DFT results

Crystal	Space group	Functional	Result
MgRh3In2	P-3m1	r2SCAN meta-GGA	electronic density of states at the Fermi level N(E_F) 0.24 per eV per atom
PtCdIn	P4/nmm	r2SCAN meta-GGA	ρ_calc 10.73 g cm⁻³; mean NN distance 2.755 Å; a-axis length 4.511 Å; c-axis length 6.425 Å; Cd-site bond length averaged over the 4 nearest neighbours 2.813 Å
Ti2VB6	P6/mmm	r2SCAN meta-GGA	interband ε_2 at 0.5 eV 27; interband ε_2 at 0.75 eV 29; interband ε_2 at 1 eV 24; interband ε_2 at 1.25 eV 20; interband ε_2 at 1.5 eV 23; interband ε_2 at 2 eV 25
Hf2Si on AlGaN2(000-1)	-	r2SCAN meta-GGA	specific interface energy γ_i -0.64 J/m²